Simulation summary

Compound & Symmetry & System & Functional & Remark & Result \\
\hline
K2CrNp2S6 & C2/m & - & r2SCAN+rVV10 & - & valence band effective density of states N_v at 300 K 2.9e+20 per cm³; spacing between the uppermost valence band and the next one of like spin 0.09 eV; E_VBM − E_VBM(opposite spin) 1.69 eV \\
Li2PtIn & P4/nmm & - & r²SCAN & - & plasma frequency anisotropy ω_p,mid/ω_p,max along the principal axes 1; fraction of incident solar radiation absorbed by a flat surface 31 %; light transmittance τ_v of a layer of thickness 10 nm under daylight illumination 33 %; LSPR quality factor −ε′/ε″ (λ = 633 nm) 0.72; R at 633 nm 70 %; ΔR between polarizations at 633 nm 10 points \\
meridianiite-type MgCrO4·11H2O & - & - & r2SCAN+rVV10 & - & ΔE_hull 3 meV atom⁻¹; cohesion energy 3.82 eV atom⁻¹; mass per unit volume 1.61 g cm⁻³ \\
Cs4KLiFe2F12 & R-3m & - & r2SCAN+U & - & magnetization M 0.00 μB per atom \\
RbTlUO4 & I4mm & - & r2SCAN shifted to the HSE06 gap + SOC & - & RI (long-wavelength limit) 2.00; optical permittivity ε_opt 3.98; refractive index at a wavelength of 589 nm 2.05; Δn (long-wavelength limit) 0.029; 589 nm birefringence 0.016; reciprocal dispersive power 25 \\
C14H20BClFeOSn & P-1 & - & r2SCAN+rVV10 & - & ΔE_hull 173 meV atom⁻¹; cohesion energy 4.60 eV atom⁻¹; mass per unit volume 1.88 g cm⁻³; E_form (SOC) -0.156 eV atom⁻¹ \\
GaAl3Sb4 & Cm & - & GGA-PBEsol & - & aggregate shear-wave velocity V_S 2.513 km s⁻¹; Debye temperature from elastic constants 270.6 K \\
RhPd2As6(100) & P21/c & - & r²SCAN & on (100), S next to Pd, H to As & activation barrier E_a for H2S(ads) dissociation calculated with the r2SCAN functional 0.31 eV; E_TS(H2S dissociation, r²SCAN) -0.06 eV \\
V4MoMn & P4/mmm & - & r²SCAN & - & calculated VBM–CBM gap 0.00 eV \\
film of monoclinic Al2O3(100) on perovskite LaLuO3(100) & - & - & r2SCAN+rVV10 with HSE06 band edges & - & valence band offset ΔE_v (positive if lower in LaLuO3) -0.39 eV; conduction band offset ΔE_c (positive if lower in LaLuO3) -0.30 eV \\
Y2NiRh4B4 & Fmmm & - & r²SCAN & - & ρλ along the worst axis 24.7 ×10⁻¹⁶ Ω m² \\
Na4O(CO3) & P1 & - & r²SCAN & - & electron DOS effective mass 0.57 m_0; effective conduction band density of states (300 K) 1.1e+19 per cm³; energy difference between the first and second conduction bands 2.24 eV; effective mass of holes 3.0 m_0; density of states effective mass of holes 14 m_0; valence band effective density of states N_v at 300 K 1.3e+21 per cm³ \\
film of rhombohedral In6WO12(0001) on orthorhombic KO(111) & - & - & r2SCAN+rVV10 with HSE06 band edges & - & valence band offset ΔE_v (positive if lower in KO) -2.96 eV; conduction band offset ΔE_c (positive if lower in KO) -3.48 eV \\
LaSe3 & Cmcm & - & r2SCAN+rVV10 & - & La-5d N(E_F) per eV per La atom 0.016; La-4f N(E_F) per eV per La atom 0.015; Se-4p N(E_F) per eV per Se atom 0.21 \\
silver(I) orthoborate & R-3c & boron vacancy defect & r2SCAN with HSE06 band edges & - & zero-phonon transition energy for electron capture by the q = +1 defect 1.27 eV; reorganization energy for electron capture by the q = +1 defect 0.43 eV; mean energy of the phonons coupled to electron capture by a center of charge +1 65 meV; classical CC-diagram barrier to nonradiative electron trapping by a defect of charge +1 0.42 eV; PL peak position for radiative electron capture by the +1 charge state 0.84 eV; emission linewidth at 300 K for electron capture by the +1 charge state 0.43 eV \\
Nb3Ni on a-SiO2 & - & - & r2SCAN with HSE06 band edges & a learned potential made the glass; doubtful & E_F − E_v at the interface 5.252 eV \\
α-SrSiO3 & C2/c & -1.2% uniaxial strain along [010] & rigid-ion Morse (force field) & - & energy relative to the unstrained structure 0.328 meV atom⁻¹; stress along the uniaxial loading direction (positive for tension) -0.572 GPa \\
Al2NiSi & P63/mmc & - & LDA & - & density of states within about 0.2 eV of the Fermi energy 0.468 states/eV per atom \\
Pd3Zn7 & C2/m & - & r²SCAN & - & elastic modulus c44 68.8 GPa; elastic modulus c55 24.3 GPa; elastic modulus c66 65.5 GPa; elastic modulus c15 20.7 GPa; elastic modulus c25 -0.4 GPa; elastic modulus c35 -21.4 GPa \\
AgMnHF6 & P1 & - & r2SCAN + SOC & - & μ_orb of Ag (spins ∥ [1 −0.51 0.39]) 0.050 μB; μ_orb of Mn (spins ∥ [1 −0.51 0.39]) -0.021 μB; μ_orb of Ag (spins ∥ [0.65 1 0.86]) 0.055 μB; μ_orb of Mn (spins ∥ [0.65 1 0.86]) -0.016 μB \\
Cs2BaPtO4 & I-4m2 & - & GGA-PBEsol & without LO-TO splitting & highest phonon wavenumber at q = 0 (without LO–TO splitting) 681 cm-1 \\
InAl5As6 & C2 & cadmium atom occupying an indium lattice site, 1 out of 4 & r²SCAN & doubtful & ΔE_sub 1.16 eV \\
Ag2AlSnS4 & I-4 & - & r²SCAN & - & total DOS at the Fermi energy calculated with SOC 0.16 per eV per atom \\
NaBeP & P4/nmm & (101) surface, 13.0 Å film & GGA-PBEsol & - & surface electron affinity 3.75 eV \\
Na2HgSnTe4 & C2 & - & r2SCAN+rVV10 & - & occupied Te 5s band center relative to the valence band maximum -10.51 eV; Te 5p PDOS per atom integrated over occupied states 4.7; occupied Te 5p band center relative to the valence band maximum -1.62 eV \\
La3Ag & P4/mmm & - & r²SCAN & metallic, and in good metals electrons carry most of the heat & ratio of bulk modulus to shear modulus 2.01; longitudinal speed of sound 2.68 km s⁻¹; shear wave velocity 1.46 km s⁻¹; v_m 1.63 km s⁻¹; Debye temperature θ_D 153 K; minimum lattice thermal conductivity 0.31 W/(m·K) \\
C16H14Cl2Cu2N2O2 & P21/c & - & r2SCAN+rVV10 & - & elastic modulus c44 11.4 GPa; elastic modulus c55 10.4 GPa; elastic modulus c66 8.8 GPa; elastic modulus c15 8.8 GPa; elastic modulus c25 -1.5 GPa; elastic modulus c35 -1.4 GPa \\
Ti2MoIr & Fm-3m & - & r²SCAN & - & modulus of rigidity (G) 92 GPa; Young's modulus (Y) 242 GPa \\
CaGa2S4 & Fddd & interstitial S & r2SCAN with HSE06 band edges & - & zero-phonon transition energy for electron capture by the q = +2 defect 2.94 eV; reorganization energy for electron capture by the q = +2 defect 1.42 eV; PL peak position for radiative electron capture by the +2 charge state 1.52 eV; emission linewidth at 300 K for electron capture by the +2 charge state 0.66 eV \\
Lu2HfTi3Ga3N3(110) & Cm & - & r²SCAN & - & surface energy per unit area 1.91 J/m2 \\
YCu3Pd4O12 & Im-3 & - & r2SCAN+U & - & average net Bader charge per Y atom 2.29 e; average net Bader charge per Cu atom 1.21 e; average net Bader charge per Pd atom 1.45 e; average net Bader charge per O atom -0.98 e \\
YTiSi & P4/nmm & (001) surface, ending in Y over Si & r²SCAN & - & local magnetic moment of the topmost Ti atoms 0.65 μB \\